First-principles data

Formula & Symmetry & Theory & Result \\
\hline
CrThO$_{3}$ (chromium thorium oxide) & #62 & r2SCAN+U & maximal altermagnetic spin-splitting energy 0.03 eV; average AM spin splitting 0.006 eV; E(lowest non-altermagnetic order) − E(lowest altermagnetic order) 2.2 meV per magnetic atom \\
LiCuMnS$_{2}$ (lithium copper manganese sulfide) & #43 & r2SCAN & maximal altermagnetic spin-splitting energy 0.36 eV; average AM spin splitting 0.080 eV \\
LiMnCrF6 & P42nm & r2SCAN+U & maximal altermagnetic spin-splitting energy 0.22 eV; average AM spin splitting 0.040 eV; E(lowest non-altermagnetic order) − E(lowest altermagnetic order) 0.5 meV per magnetic atom \\
Tl2CuMnFeS4 & P4222 & r2SCAN+rVV10 & maximal altermagnetic spin-splitting energy 0.34 eV; average AM spin splitting 0.043 eV; E(lowest non-altermagnetic order) − E(lowest altermagnetic order) 2.5 meV per magnetic atom \\
TlFeF$_{4}$ (thallium iron fluoride) & #15 & r2SCAN+U & maximal altermagnetic spin-splitting energy 0.49 eV; average AM spin splitting 0.083 eV; E(lowest non-altermagnetic order) − E(lowest altermagnetic order) 0.4 meV per magnetic atom \\
CsCrCl3 & Cc & r2SCAN+U & maximal altermagnetic spin-splitting energy 0.14 eV; average AM spin splitting 0.047 eV; E(lowest non-altermagnetic order) − E(lowest altermagnetic order) 12.4 meV per magnetic atom \\
CoFeO(AsO$_{4}$) & #15 & r2SCAN+U & maximal altermagnetic spin-splitting energy 0.49 eV; average AM spin splitting 0.073 eV; E(lowest non-altermagnetic order) − E(lowest altermagnetic order) 50.5 meV per magnetic atom \\